Computed values

We ran DFT (r2SCAN) on Sc3TaN4 (space group R-3m) and found that its unit-cell volume (hexagonal axes, Z = 3) is 265.7 Å³.
When monoclinic LuYTl2Te3S (space group Pm) is calculated with PET-MAD-S 1.6 (machine-learned potential), the volume of the unit cell is 259.3 Å³ and the number of atoms in the cell is 8.
We ran DFT (PBEsol) on 9R Li (space group R-3m) and found that its unit-cell volume (hexagonal axes, 9 atoms) is 180.7 Å³ and its volume per atom is 20.08 Å³.
We ran hybrid DFT (HSE06) on CaCu4Sb2 (space group R-3m) and found that its unit-cell volume (hexagonal axes, 21 atoms) is 394.5 Å³ and its volume per atom is 18.78 Å³.
We ran DFT (r2SCAN) on rhombohedral Co8H (space group R-3m) and found that its cell volume V (hexagonal axes) is 267.6 Å³ and its number of atoms in the cell is 27.
We ran PET-MAD-S 1.6 (machine-learned potential) on MgZnSeTe (space group R3m) and found that its unit-cell volume (hexagonal axes) is 333.3 Å³ and its number of formula units Z is 3.
We ran PET-OMat-S (machine-learned potential) on rhombohedral CdHgTe2 (space group R3m) and found that its cell volume V (hexagonal axes) is 440.4 Å³ and its number of formula units Z is 3.
We ran DFT (LDA) on Rb2TeBr4 (space group I4/mmm) and found that its unit-cell volume is 496.1 Å³ and its number of atoms in the cell is 14.